Task: estimate the r²SCAN+rVV10 result for Y2ZnSe4 spinel.
Answer: unit-cell volume (Z = 8) 1486 Å³

Task: estimate the PBE+rVV10L result for InSc2N3 (space group P-3m1).
Answer: unit-cell volume (6 atoms) 71.58 Å³

Q: What does r²SCAN give for D022 VPt3?
A: The unit-cell volume (8 atoms) is 117.8 Å³ and the volume per atom is 14.73 Å³.

Task: estimate the r²SCAN+D4 result for rhombohedral ordered In0.5Ga0.5Te (space group R-3m).
Answer: unit-cell volume (hexagonal axes, 12 atoms) 327.6 Å³

Task: estimate the r²SCAN result for Na3PbIn3O8 (space group R-3m).
Answer: unit-cell volume (hexagonal axes, 45 atoms) 608.0 Å³

Task: estimate the r²SCAN result for Ba3SrPb2Ti2O12 (space group R-3).
Answer: unit-cell volume (hexagonal axes) 1673 Å³ and number of formula units Z 6

Task: estimate the MACE-MPA-0 (machine-learned potential) result for rhombohedral MgZrBi2 (space group R-3m).
Answer: unit-cell volume (hexagonal axes, 12 atoms) 330.1 Å³ and volume per atom 27.51 Å³

Q: What does PET-OMat-S (machine-learned potential) give for tetragonal Sb (space group I4/mmm) (remark: doubtful: it relaxed to a cell whose proportions differ from the given one's by over 8%)?
A: The unit-cell volume (2 atoms) is 55.39 Å³.

Q: What does r²SCAN give for hexagonal NiPd3 (space group P6_3/mmc)?
A: The unit-cell volume is 113.5 Å³, the number of formula units Z is 2 and the volume per atom is 14.19 Å³.

Task: estimate the HSEsol result for WMoO4 (space group P-1).
Answer: unit-cell volume (12 atoms) 130.8 Å³

Q: What does PET-OMat-S (machine-learned potential) give for trigonal In5AlN6 (space group P3m1)?
A: The unit-cell volume (12 atoms) is 181.9 Å³.

Q: What does r²SCAN give for PtAgBi2 (space group P-3m1)?
A: The unit-cell volume (4 atoms) is 98.40 Å³ and the volume per atom is 24.60 Å³.